Calculated properties

Compound  Space group  Theory  Result
orthorhombic-I ZrO2  Pbca, #61  r²SCAN  Zr root mean square displacement (1D RMSD) at 298 K 0.054 angstrom; O root mean square displacement (1D RMSD) at 298 K 0.073 angstrom
orthorhombic YNiGe2  Cmcm, #63  r²SCAN  Y root mean square displacement (1D RMSD) at 298 K 0.083 angstrom; Ni root mean square displacement (1D RMSD) at 298 K 0.083 angstrom; Ge root mean square displacement (1D RMSD) at 298 K 0.084 angstrom
monoclinic CsLuW2O8  P2/c, #13  r²SCAN  Cs root mean square displacement (1D RMSD) at 298 K 0.136 angstrom; Lu root mean square displacement (1D RMSD) at 298 K 0.076 angstrom; W root mean square displacement (1D RMSD) at 298 K 0.075 angstrom; O root mean square displacement (1D RMSD) at 298 K 0.098 angstrom
TiMnIrSn  F-43m  r²SCAN  Ti root mean square displacement (1D RMSD) at 298 K 0.077 angstrom; Mn root mean square displacement (1D RMSD) at 298 K 0.100 angstrom; Ir root mean square displacement (1D RMSD) at 298 K 0.091 angstrom; Sn root mean square displacement (1D RMSD) at 298 K 0.087 angstrom
tetragonal Mg14ZnFeO16  P4/mmm, #123  r²SCAN+U  Mg root mean square displacement (1D RMSD) at 298 K 0.064 angstrom; Zn root mean square displacement (1D RMSD) at 298 K 0.067 angstrom; Fe root mean square displacement (1D RMSD) at 298 K 0.061 angstrom; O root mean square displacement (1D RMSD) at 298 K 0.064 angstrom
monoclinic YPaS4  C2/m, #12  r²SCAN+rVV10  Y root mean square displacement (1D RMSD) at 298 K 0.119 angstrom; Pa root mean square displacement (1D RMSD) at 298 K 0.101 angstrom; S root mean square displacement (1D RMSD) at 298 K 0.112 angstrom
triclinic Cu3AuS2  P1, #1  r²SCAN  Cu root mean square displacement (1D RMSD) at 298 K 0.158 angstrom; Au root mean square displacement (1D RMSD) at 298 K 0.128 angstrom; S root mean square displacement (1D RMSD) at 298 K 0.115 angstrom
Ti3VN4  Pm-3m  r²SCAN  Ti root mean square displacement (1D RMSD) at 298 K 0.057 angstrom; V root mean square displacement (1D RMSD) at 298 K 0.057 angstrom; N root mean square displacement (1D RMSD) at 298 K 0.056 angstrom
antifluorite Li2Se  -  r²SCAN  Li root mean square displacement (1D RMSD) at 298 K 0.130 angstrom; Se root mean square displacement (1D RMSD) at 298 K 0.097 angstrom
tetragonal ZnGaAlSe4  I-4, #82  r²SCAN  Zn root mean square displacement (1D RMSD) at 298 K 0.112 angstrom; Ga root mean square displacement (1D RMSD) at 298 K 0.098 angstrom; Al root mean square displacement (1D RMSD) at 298 K 0.099 angstrom; Se root mean square displacement (1D RMSD) at 298 K 0.098 angstrom
tetragonal ordered Ga0.75Al0.25P  I-42m, #121  r²SCAN  Ga root mean square displacement (1D RMSD) at 298 K 0.083 angstrom; Al root mean square displacement (1D RMSD) at 298 K 0.082 angstrom; P root mean square displacement (1D RMSD) at 298 K 0.078 angstrom
Sc4TiN4  I4/m  r²SCAN  Sc root mean square displacement (1D RMSD) at 298 K 0.056 angstrom; Ti root mean square displacement (1D RMSD) at 298 K 0.061 angstrom; N root mean square displacement (1D RMSD) at 298 K 0.064 angstrom
rhombohedral ordered Mg0.5Cd0.5Te  R3m, #160  r²SCAN+rVV10  Mg root mean square displacement (1D RMSD) at 298 K 0.147 angstrom; Cd root mean square displacement (1D RMSD) at 298 K 0.157 angstrom; Te root mean square displacement (1D RMSD) at 298 K 0.136 angstrom
wurtzite BeTe  P6_3mc, #186  r²SCAN  Be root mean square displacement (1D RMSD) at 298 K 0.099 angstrom; Te root mean square displacement (1D RMSD) at 298 K 0.082 angstrom
orthorhombic Na2CaVO(PO4)2  Pnma, #62  r²SCAN+U  Na root mean square displacement (1D RMSD) at 298 K 0.111 angstrom; Ca root mean square displacement (1D RMSD) at 298 K 0.086 angstrom; V root mean square displacement (1D RMSD) at 298 K 0.067 angstrom; P root mean square displacement (1D RMSD) at 298 K 0.065 angstrom; O root mean square displacement (1D RMSD) at 298 K 0.089 angstrom
La3AgSnS7  P63  r²SCAN  Ag root mean square displacement (1D RMSD) at 298 K 0.122 angstrom; La root mean square displacement (1D RMSD) at 298 K 0.092 angstrom; Sn root mean square displacement (1D RMSD) at 298 K 0.094 angstrom; S root mean square displacement (1D RMSD) at 298 K 0.097 angstrom